Calculated properties

Ba12La8Ti8TaNb7O60 in P3m1 by r²SCAN => magnetic moment 0.00 μB per formula unit
trigonal Li3LuBi2 in #164 by r²SCAN => net moment per formula unit 0.00 μB
tetragonal NaPuBi2 in #123 by HSE06 => net moment 6.0 μB/formula unit
monoclinic SmO(OH) in #11 by vdW-DF-cx (remark: 4f moments left out) => magnetic moment per formula unit 0.00 μB
tetragonal indium antimonate (InSbO4) in #113 by r2SCANh => total spin moment 0.00 μB per formula unit
trigonal ScTi2CuB5 in #164 by r²SCAN => total magnetic moment 0.00 μB per formula unit
Ca27PdC27Se8 in P-6m2 by B3LYP => total spin moment 0.00 μB per formula unit
tetragonal DyRu2Si2 in #139 by r²SCAN (remark: 4f moments left out) => net magnetic moment 0.00 μB per formula unit